DFT results

Os(0001) contact to 1L-ZrSe2 / r²SCAN+rVV10 (remark: the sheet didn't stay whole) / energy per unit area to separate the interface into unrelaxed slabs 1.92 J m⁻² / out-of-plane spacing between the 2D layer and the electrode 2.30 angstrom / contact work function 5.40 eV / vacuum level change (sheet-covered minus bare surface) -0.421 eV
NaNb3O8 (space group Ibam), p-type carriers / r²SCAN+SOC / largest ratio of power factor to scattering time at 300 K 22 ×10¹⁰ W/(m K² s) / largest ratio of power factor to scattering time at 600 K 36 ×10¹⁰ W/(m K² s) / largest ratio of power factor to scattering time at 900 K 45 ×10¹⁰ W/(m K² s)
F8Zn2Zr (space group C2/m) / r2SCAN meta-GGA / Zn-projected mean phonon frequency 179 cm-1 / Zr-projected mean phonon frequency 237 cm-1 / F-projected mean phonon frequency 287 cm-1
SrCaAg2As2 (space group P-3m1) / r2SCAN meta-GGA (remark: without LO-TO splitting) / highest phonon wavenumber at q = 0 (without LO–TO splitting) 207 cm-1